r²SCAN gives manganese scandium selenide (Mn₃Sc₃Se₈) (space group R3̄m) an effective mass of electrons in the (001) plane of 1.7 m₀ and an effective electron mass in the c direction of 0.92 m₀. r2SCAN+rVV10 gives CH₄BaN₆O₄ (space group P1̄) an electron effective mass at 14° from [011] of 5.5 m₀, an electron effective mass at 14° from [110] of 17 m₀ and an electron effective mass at 15° from [101] of 44 m₀. r²SCAN predicts that the Cs-Rb-In compound Cs₂RbIn₉ (space group I4̄m2) has an effective mass of electrons in the (001) plane of 0.096 m₀ and an effective electron mass in the c direction of 0.36 m₀. r²SCAN predicts that Ba₂Ca₂OSe₂F₂ (space group I4/mmm) has an effective mass of electrons in the (001) plane of 0.80 m₀ and an effective electron mass in the c direction of 0.55 m₀. r2SCAN+U predicts that MgMn4O8 (space group C2/m) has an electron effective mass at 7° from the c axis of 1.0 m₀, an effective electron mass at 7° to the a* axis of 5.8 m₀ and a me* along b of 8.2 m₀. r²SCAN gives BaZn(CO₃)₂ (space group R3̄) an effective mass of electrons in the (001) plane of 0.63 m₀ and an effective electron mass in the c direction of 1.6 m₀. r²SCAN gives LiAgSe (space group Pmn21) an electron mass parallel to the a-axis of 0.15 m₀, a me* along b of 0.27 m₀ and an effective electron mass in the c direction of 0.36 m₀. r2SCAN+rVV10 predicts that rubidium potassium hafnium sulfide (RbKHfS₃) (space group C2/c) has an electron effective mass at 14° from [101̄] of 0.86 m₀, an electron effective mass at 10° from [101] of 1.8 m₀ and a me* along b of 2.2 m₀.